First-principles data

When RbLaSe<sub>2</sub> [No. 166] (at 300 K) is calculated with r2SCAN+rVV10, the κ<sub>ph</sub> is 3.1 W/m·K, the lattice contribution to thermal conductivity in the isotopically pure limit is 3.2 W/m·K, the polycrystalline lattice thermal conductivity (100 nm grain size) is 2.4 W/m·K, the lattice thermal diffusivity is 2.6 mm²/s, the constant-volume heat capacity is 1.20 MJ/(m³ K) and the heat-capacity-weighted anharmonic phonon linewidth as a percentage of frequency is 1.3.
When GeN₄SiZr [Imma, #74] ((001) in-plane biaxial strain of -0.5%) is calculated with GGA-PBEsol, the E(ε) − E(0) is 0.735 meV per atom and the average in-plane stress (σ<sub>xx</sub> + σ<sub>yy</sub>)/2 (tensile > 0) is -2.168 GPa.
When Ba<sub>2</sub>In<sub>7</sub>Ge [No. 115] is calculated with r²SCAN, the EFG tensor eigenvalue V<sub>zz</sub> for Ba is 1.72 ×10²¹ V/m², the EFG asymmetry (Ba) is 0.68, the Ba quadrupolar coupling magnitude is 9.82 MHz, the highest-frequency Ba NQR line is 5.28 MHz, the EFG tensor eigenvalue V<sub>zz</sub> for Ge is -9.92 ×10²¹ V/m² and the EFG asymmetry (Ge) is 0.00.
When the monolayer Bi<sub>2</sub>Te<sub>3</sub>/1T-TaS<sub>2</sub> interface is calculated with r2SCAN+rVV10, the unrelaxed W<sub>sep</sub> is 0.276 J m-2, the out-of-plane spacing between the 2D layer and the electrode is 3.32 Å and the WF of the contact is 5.21 eV.
When BeGa<sub>2</sub>SiN<sub>4</sub> [No. 7] is calculated with r²SCAN, the total magnetic moment per atom is 0.0 Bohr magnetons per atom.
When ordered Hg<sub>0.5</sub>Zn<sub>0.5</sub>Se [No. 26] is calculated with MACE-MPA-0 (machine-learned potential), the formation energy is -0.5 eV atom⁻¹.
When cubic BaF2 [Fm-3m] is calculated with vdW-DF-cx, the a-axis lattice constant is 6.171 Å. Experiment gives BaF2 (Fm-3m) a = 6.2 Å (cF12).
When MgScSe<sub>2</sub> [No. 164] is calculated with r²SCAN, the mean Bader effective charge Q<sub>B</sub> of Mg is 1.69 e, the mean Bader effective charge Q<sub>B</sub> of Sc is 1.58 e and the mean Bader effective charge Q<sub>B</sub> of Se is -1.63 e.
When SrAg<sub>11</sub>Zn [No. 12] is calculated with r²SCAN, the elastic stiffness C11 is 126 GPa, the elastic stiffness C12 is 63.5 GPa, the elastic stiffness C13 is 61.8 GPa, the elastic stiffness C22 is 114 GPa, the elastic stiffness C23 is 77.5 GPa and the elastic stiffness C33 is 105 GPa.
When Ti<sub>4</sub>Ir<sub>2</sub>Cu<sub>3</sub> [No. 164] is calculated with r²SCAN, the total magnetic moment per atom is 0.0 Bohr magnetons per atom.
We ran HSE on HfSnO<sub>4</sub> [No. 115] (at 12 GPa) and found that its calculated bandgap energy is 3.6 eV.
We ran r²SCAN on CuAu<sub>2</sub>Hg<sub>2</sub> [No. 65] and found that its formation energy is 0.0 eV atom⁻¹.
We ran r2SCAN+SOC on TbAl<sub>2</sub>Si<sub>2</sub> [No. 164] and found that its total magnetic moment per atom is 1.2 Bohr magnetons per atom.
We ran r2SCAN+rVV10 with HSE06 band edges on F incorporated on the O sublattice (F<sub>O</sub>) in orthorhombic V<sub>2</sub>O<sub>5</sub> [No. 59] (site 4e at 0.25 0.1 0.49) and found that its charge-state transition level (+1/0) referenced to the VBM is 2.43 eV and its charge-state transition level (+1/0) under the CBM is 0.83 eV.
When RhCu<sub>3</sub> [No. 187] is calculated with MACE-MPA-0 (machine-learned potential), the softest optical mode frequency at q = 0 (negative if unstable) is 75.83 cm^-1.
When Ga substituting for Al (next to 3 Co) in CoCuAl3 [R3m] (1 in 21) is calculated with PBEsol+DMFT, the highest long-lived on-site d-electron moment in the paramagnetic (PM) phase is 0.466 μB and the largest instantaneous d-electron local moment is 1.473 μB.
We ran r2SCAN+rVV10 on Sr<sub>5</sub>Au<sub>2</sub>Bi<sub>5</sub> [No. 12] and found that its DOS at E<sub>F</sub> with SOC is 0.39 per eV per atom.
When PrPd₂Ge [No. 62] is calculated with r²SCAN, the ε<sub>1</sub> at 633 nm is -0.21 and the optical dielectric constant (imaginary part, 633 nm) is 23.
We ran r²SCAN on 413 MAX phase AlTi<sub>4</sub>N<sub>3</sub> (at 600 K) and found that its median group velocity v<sub>g</sub> of the heat carriers in the most thermally resistive direction is 3.2 km/s and its median relaxation time τ of the heat carriers in the most thermally resistive direction is 7.4 ps.
We ran r2SCAN+rVV10 on C<sub>16</sub>H<sub>18</sub>S<sub>2</sub> [No. 2] and found that its m<sub>e</sub>* (4° from [100]) is 0.89 m_e and its m<sub>e</sub>* at 5° from b is 2.3 m_e.
We ran r2SCAN+rVV10 on Cu3WTe4 [P-43m] and found that its formation energy is 0.0 eV atom⁻¹.
When MgCr2S4 [P-3m1] is calculated with r2SCAN+rVV10, the band gap pressure coefficient is -90.9 meV/GPa, the calculated volume deformation potential of the band gap a<sub>V</sub> is 4.32 eV, the calculated volume deformation potential of the minimum direct band gap is 1.06 eV, the relative change in magnetic moment per unit volumetric strain, (dM/M)/(dV/V) is 0.13 and the bulk modulus is 47.5 GPa.
We ran r2SCAN+rVV10 on BSiON glass (19 at.% B, 19 at.% Si, 52.7 at.% O and 9.3 at.% N) (remark: a learned potential made the glass; the cells have voids) and found that its ⟨Z*⟩ of B is 2.19 e, its ⟨Z*⟩ of N is -1.91 e, its ⟨Z*⟩ of O is -1.63 e and its ⟨Z*⟩ of Si is 3.26 e.
We ran r2SCAN+rVV10 on PbHgO [No. 129] and found that its ε<sub>2</sub> at 0.5 eV excluding the intraband (Drude) term is 0.00, its ε<sub>2</sub> at 0.75 eV excluding the intraband (Drude) term is 0.00, its ε<sub>2</sub> at 1 eV excluding the intraband (Drude) term is 0.00, its ε<sub>2</sub> at 1.25 eV excluding the intraband (Drude) term is 0.00, its ε<sub>2</sub> at 1.5 eV excluding the intraband (Drude) term is 0.08 and its ε<sub>2</sub> at 2 eV excluding the intraband (Drude) term is 2.2.
When CoMn2Br6 [C2/m] is calculated with r2SCAN+U+rVV10, the EFG tensor eigenvalue V<sub>zz</sub> for Co is -7.39 ×10²¹ V/m², the EFG asymmetry (Co) is 0.15, the Co quadrupolar coupling magnitude is 75.1 MHz, the highest-frequency Co NQR line is 16.1 MHz, the EFG tensor eigenvalue V<sub>zz</sub> for Mn is -2.77 ×10²¹ V/m² and the EFG asymmetry (Mn) is 0.02.
When Ge<sub>3</sub>SeS<sub>2</sub> [No. 11] is calculated with r2SCAN + spin-orbit coupling (remark: The undoped crystal's own electrons and holes change the coefficient by 10 μV/K or more up to 10¹⁸ per cm³ at 600 K and up to 10¹⁹ at 900 K, and the second set's often at heavier doping and lower temperature too. Those values, of which some even have their sign reversed, hang on the gap, and on giving electrons and holes the same relaxation time. r2SCAN usually makes a gap too narrow. HSE06 gives these bands a gap of 0.88 eV), the S (undoped, highest-σ direction, 300 K) is -520 μV/K, the S (undoped, highest-σ direction, 600 K) is -282 μV/K, the S (undoped, highest-σ direction, 900 K) is -212 μV/K, the intrinsic S at room temperature along the principal axis with the second-largest σ is -769 μV/K, the intrinsic S at T = 600 K along the principal axis with the second-largest σ is -373 μV/K and the intrinsic S at T = 900 K along the principal axis with the second-largest σ is -229 μV/K.
We ran WC on Pt substituting for Li (site 1 of 2) in Li2MgMnF6 [R3] (1 in 8) and found that its net spin magnetization integrated over the cell is 21 μB and its maximum atom-resolved spin moment is 4.566 μB.
When Ti<sub>3</sub>TaNb<sub>2</sub>W<sub>3</sub>Al<sub>3</sub> [No. 44] is calculated with mBEEF, the volume is 16 A^3/atom.
When YMnGaO<sub>5</sub> [No. 55] (at 300 K) is calculated with r2SCAN+U, the median mean free path of heat-carrying phonons is 79 nm, the median speed of heat-carrying phonons is 3.8 km/s and the median heat-carrier lifetime is 15 ps.
We ran r²SCAN on weberite-type La<sub>3</sub>NbO<sub>7</sub> [No. 62] and found that its low-frequency dielectric constant is 32.
We ran r2SCAN+U+rVV10 on RbNaNi<sub>2</sub>Cl<sub>8</sub> [No. 148] and found that its electron band mass is 13.00 m_e.
We ran r2SCAN+rVV10 on NbS<sub>2</sub> [No. 63] and found that its EFG tensor eigenvalue V<sub>zz</sub> for Nb is -7.88 ×10²¹ V/m², its EFG asymmetry (Nb) is 0.10, its Nb quadrupolar coupling magnitude is 61.0 MHz, its highest-frequency Nb NQR line is 10.2 MHz, its EFG tensor eigenvalue V<sub>zz</sub> for S is -3.60 ×10²¹ V/m² and its EFG asymmetry (S) is 0.02.